formula & space group & system & functional & result \\
\hline
Rb$_2$MnSe$_2$ & Ibam & - & r2SCAN+rVV10 & electron effective mass along the a axis 0.34 m_e; m$_e$* along c 0.36 m_e; b-axis electron effective mass 0.37 m_e \\
YCuIn & P6$_3$/mmc & - & r2SCAN & R at λ = 450 nm 30 %; R at λ = 550 nm 47 %; R at λ = 633 nm 57 %; R at λ = 650 nm 58 % \\
lead sulfide & Pnma & at T = 300 K & r2SCAN+rVV10 & median velocity of phonons carrying heat along the best-conducting direction 1.3 km s⁻¹; τ$_{median}$ of heat carriers along the axis of largest κ 6.3 ps \\
SrRhPdO$_6$ & P312 & - & PET-OMat-S (machine-learned potential) & lowest q = 0 optical phonon frequency ν$_{opt}$ (minus sign if imaginary) 116.3 cm-1 \\